First-principles data

Crystal & Symmetry & Functional & Result \\
\hline
quadruple perovskite BiCu₃Cr₄O₁₂ & Im-3, #204 & r²SCAN+U & EFG asymmetry parameter η at the Cr site 0.00; Cr quadrupolar coupling magnitude 16.7 MHz; highest Cr NQR frequency 8.33 MHz; electric field gradient Vzz at O -2.75 ×10²¹ V/m²; EFG asymmetry parameter η at the O site 0.78; O quadrupolar coupling magnitude 1.70 MHz \\
Co2MnSe4 & Fd-3m & r²SCAN & EFG asymmetry parameter η at the Se site 0.00 \\
Hf₂TiPt & P4/mmm, #123 & r²SCAN & EFG asymmetry parameter η at the Hf site 0.00; electric field gradient Vzz at Ti 4.41 ×10²¹ V/m²; EFG asymmetry parameter η at the Ti site 0.00 \\
Y₂AsP & R-3m, #166 & r²SCAN & EFG asymmetry parameter η at the P site 0.00 \\
LaIr₂As₂ & P4/nmm, #129 & r²SCAN & EFG asymmetry parameter η at the La site 0.00 \\
RhIrIn₄ & P4/mmm, #123 & r²SCAN & EFG asymmetry parameter η at the Rh site 0.00; electric field gradient Vzz at In 27.6 ×10²¹ V/m²; EFG asymmetry parameter η at the In site 0.58; In quadrupolar coupling magnitude 515 MHz; highest In NQR frequency 83.4 MHz \\
HfNiIrPt & Pmmm, #47 & r²SCAN & EFG asymmetry parameter η at the Hf site 0.77; electric field gradient Vzz at Ni -2.13 ×10²¹ V/m²; EFG asymmetry parameter η at the Ni site 0.24 \\
CoPdPt₂ & R-3m, #166 & r²SCAN & EFG asymmetry parameter η at the Co site 0.00; electric field gradient Vzz at Pd -1.93 ×10²¹ V/m²; EFG asymmetry parameter η at the Pd site 0.00 \\